- monoclinic K2AuAl3Te6 [C2/c], temperature: 300: Boltzmann equation in r2SCAN Tr(κ_L)/3 at 300 K from DFT (r2SCAN) and the Boltzmann transport equation 0.38 W/mK, minimum principal component of κ_ph(300 K) from the BTE at the r²SCAN level 0.25 W/mK, κ_L,max/κ_L,min at 300 K (r2SCAN, BTE) 1.96, ⟨Γ/ω⟩ (phonon BTE, r2SCAN, 300 K) 5.24 %, fraction of the phonon thermal conductivity carried by interband tunneling at 300 K (r2SCAN BTE) 42.59 %
- Sn3As4 [P-43m], temperature: 300: Boltzmann equation in r2SCAN+rVV10 Tr(κ_L)/3 at 300 K from DFT (r2SCAN) and the Boltzmann transport equation 9.51 W/mK, minimum principal component of κ_ph(300 K) from the BTE at the r²SCAN level 9.51 W/mK, κ_L,max/κ_L,min at 300 K (r2SCAN, BTE) 1.00, ⟨Γ/ω⟩ (phonon BTE, r2SCAN, 300 K) 0.50 %, fraction of the phonon thermal conductivity carried by interband tunneling at 300 K (r2SCAN BTE) 1.00 %
- Cs2Cd2InAlTe6 [C2/c], temperature: 300: Boltzmann equation in r2SCAN Tr(κ_L)/3 at 300 K from DFT (r2SCAN) and the Boltzmann transport equation 0.27 W/mK, minimum principal component of κ_ph(300 K) from the BTE at the r²SCAN level 0.18 W/mK, κ_L,max/κ_L,min at 300 K (r2SCAN, BTE) 1.78, ⟨Γ/ω⟩ (phonon BTE, r2SCAN, 300 K) 5.86 %, fraction of the phonon thermal conductivity carried by interband tunneling at 300 K (r2SCAN BTE) 44.49 %